Calculations on Bi4VTe7 in P-3m1 with r2SCAN+SOC yield an orbital moments (spins along c, V) of -0.008 μB. With r2SCAN+SOC, we obtain for RbNiThS₃ in Cmcm, no. 63 an orbital moments (spins along a, Ni) of 0.028 μB and an orbital moments (spins along c, Ni) of 0.073 μB. Calculations on CuCrV4O12 in C2 with r2SCAN+SOC yield an orbital moments (spins along b, Cu) of 0.003 μB and an orbital moments (spins along b, Cr) of -0.030 μB. With r2SCAN+SOC, we obtain for HgIr₂O₆ in C2/m, no. 12 an orbital moments (spins along b, Ir) of 0.110 μB. Calculations on Cr₂Pt₈P in P4/mmm, no. 123 with r2SCAN+SOC yield an orbital moments (spins along c, Cr) of 0.142 μB, an orbital moments (spins along c, P) of 0.000 μB, an orbital moments (spins along a, Cr) of 0.147 μB and an orbital moments (spins along a, P) of 0.003 μB. Calculations on Zr₂Co₃Ni₄ in Fmmm, no. 69 with r2SCAN+SOC yield an orbital moments (spins along c, Zr) of -0.005 μB, an orbital moments (spins along c, Ni) of 0.011 μB and an orbital moments (spins along b, Ni) of 0.010 μB. With r2SCAN+SOC, we obtain for HfNiRu2B in P4/mmm an orbital moments (spins along a, Hf) of -0.005 μB. Calculations on eta-phase Ti₄Fe₂O with r2SCAN+SOC yield an orbital moments (spins along a, Fe) of 0.035 μB. Calculations on ZrCrB in P4/nmm, no. 129 with r2SCAN+SOC yield an orbital moments (spins along c, Cr) of -0.004 μB and an orbital moments (spins along a, Cr) of -0.004 μB. Calculations on FePt₂Cu in Pmmm, no. 47 with r2SCAN+SOC yield an orbital moments (spins along b, Cu) of -0.002 μB. Calculations on CrSnF₄ in I4₁md, no. 109 with r2SCAN+SOC yield an orbital moments (spins along c, Cr) of -0.029 μB. Calculations on MnCo₂As in Fm3̄m, no. 225 with r2SCAN+SOC yield an orbital moments (spins along a, Mn) of 0.011 μB and an orbital moments (spins along a, Co) of 0.030 μB. With r2SCAN+SOC, we obtain for Sc4CoNi2Rh in R-3m an orbital moments (spins along c, Co) of 0.046 μB, an orbital moments (spins along c, Ni) of 0.030 μB, an orbital moments (spins along a, Co) of 0.046 μB and an orbital moments (spins along a, Ni) of 0.030 μB. Calculations on FeCoRhPt in I4̄m2, no. 119 with r2SCAN+SOC yield an orbital moments (spins along c, Co) of 0.071 μB and an orbital moments (spins along a, Co) of 0.077 μB. With r2SCAN+SOC, we obtain for Y2MnCo2 in Immm an orbital moments (spins along c, Co) of 0.063 μB and an orbital moments (spins along a, Co) of 0.055 μB. With r2SCAN+SOC, we obtain for Cu₆FeTiSe₈ in P4̄2m, no. 111 an orbital moments (spins along c, Ti) of -0.002 μB and an orbital moments (spins along a, Ti) of -0.005 μB. With r2SCAN+SOC, we obtain for MgCo₄Zn₈ in I4/mmm, no. 139 an orbital moments (spins along c, Co) of 0.055 μB and an orbital moments (spins along a, Co) of 0.069 μB. Calculations on WMnRh₂ in P4/mmm, no. 123 with r2SCAN+SOC yield an orbital moments (spins along c, Rh) of -0.013 μB and an orbital moments (spins along a, Rh) of -0.006 μB. With r2SCAN+SOC, we obtain for LaCrGa5 in P4/mmm an orbital moments (spins along c, Cr) of -0.029 μB. With r2SCAN+SOC, we obtain for Sc₂CoPtC in P4/mmm, no. 123 an orbital moments (spins along c, Pt) of 0.072 μB. Calculations on CoPd3 in P4/mmm with r2SCAN+SOC yield an orbital moments (spins along c, Co) of 0.110 μB and an orbital moments (spins along a, Co) of 0.086 μB. With r2SCAN+SOC, we obtain for MnAu2Zn3 in Cmmm an orbital moments (spins along c, Au) of 0.022 μB. With r2SCAN+SOC, we obtain for V₆AuAs in Pm3̄, no. 200 an orbital moments (spins along [111], V) of -0.011 μB and an orbital moments (spins along [2 −1 −1], V) of -0.015 μB. Calculations on CoGa₂TeO₈ in Cmmm, no. 65 with r2SCAN+SOC yield an orbital moments (spins along c, Co) of 0.026 μB and an orbital moments (spins along b, Co) of 0.005 μB. With r2SCAN+SOC, we obtain for Cu₂FeSe₄ in Imma, no. 74 an orbital moments (spins along c, Fe) of 0.069 μB and an orbital moments (spins along b, Fe) of 0.071 μB. Calculations on VTeI in P2₁/m, no. 11 with r2SCAN+SOC yield an orbital moments (spins along [1 0 0.23], Te) of 0.010 μB. With r2SCAN+SOC, we obtain for Cr2GeS4 in Fd-3m an orbital moments (spins along a, Cr) of -0.019 μB. Calculations on HfZrFe4 in F-43m with r2SCAN+SOC yield an orbital moments (spins along a, Hf) of -0.030 μB, an orbital moments (spins along a, Zr) of -0.020 μB and an orbital moments (spins along a, Fe) of 0.042 μB. Calculations on MgWFe₄ in F4̄3m, no. 216 with r2SCAN+SOC yield an orbital moments (spins along a, W) of -0.003 μB and an orbital moments (spins along a, Fe) of 0.057 μB. With r2SCAN+SOC, we obtain for Mg₂Co₃O₈ in P6₃mc, no. 186 an orbital moments (spins along c, Co) of 0.016 μB and an orbital moments (spins along a, Co) of 0.024 μB. With r2SCAN+SOC, we obtain for LaMn₃Ga₄O₁₂ in Im3̄, no. 204 an orbital moments (spins along a, Mn) of -0.010 μB. With r2SCAN+SOC, we obtain for MgCr₂F₁₂ in P1̄, no. 2 an orbital moments (spins along [1 −0.18 −0.15], Cr) of -0.008 μB and an orbital moments (spins along [0.80 −1 1], Cr) of -0.033 μB.